Computed values

ω-niobium metal by GFN1-xTB (tight binding) → unit cell volume (3 atoms) 59.62 Å³
GdY2Mg3ZnGa2 (Amm2, no. 38) by r2SCAN → conventional cell volume (Z = 2) 407.0 Å³
RuGa2 (Fddd, no. 70) by B3LYP → unit cell volume (Z = 8) 351.4 Å³
RuRh2PtGa4 (R-3m) by r2SCAN → conventional cell volume (hexagonal axes) 331.0 Å³, number of atoms in the cell 24
TiAgZnIn (P4mm, no. 99) by HISS → unit cell volume 69.68 Å³, number of atoms in the cell 4
Ba2PdAg3Ga4 (P-4m2, no. 115) by r2SCAN → cell volume V 230.3 Å³, number of atoms in the cell 10
Ga2IrO5 (C2/c, no. 15) by r2SCAN → unit cell volume (Z = 20) 1597 Å³
D0c Pt3Al by PET-OMAD-S (machine-learned potential) → unit cell volume 232.2 Å³, number of formula units Z 4
LiLaEuTe3 (Cmcm, no. 63) by PBE → unit-cell volume (Z = 4) 785.0 Å³
Ag3Al (R3, no. 146) by r2SCAN → conventional cell volume (hexagonal axes, Z = 15) 1006 Å³
Ag3SiP7 (P21/m, no. 11) by r2SCAN → volume of the conventional unit cell (22 atoms) 411.3 Å³, volume per atom 18.69 Å³
WMo2S4Se2 (Cm, no. 8) by PET-OMat-S+D3(BJ) (machine-learned potential) → unit cell volume 328.8 Å³, number of atoms in the cell 18
Pd2CuCd (P4/mmm) by PBEsol → conventional cell volume 58.76 Å³, number of formula units Z 1, volume per atom 14.69 Å³
ErBi15Nb16O64 (P1, no. 1) by r2SCAN → cell volume V (96 atoms) 1310 Å³, volume per atom 13.65 Å³
ZrS2 (zirconium(IV) sulfide) (Fm-3m, no. 225) by MACE-MPA-0 (machine-learned potential) → unit-cell volume (12 atoms) 245.8 Å³
Cd3Hg2Te5 (I-4m2) by Stillinger-Weber (force field) → volume of the unit cell 677.4 Å³, number of formula units Z 2